Calculated properties

Ni(NH3)2C2O4 (space group C2/c) | r2SCAN+U+rVV10 shifted to the HSE06 gap | refractive index at 589 nm in a direction 22° from the a axis 1.51 | n_b(589 nm) 1.60 | 589 nm refractive index for polarization 16° off the c-axis 1.64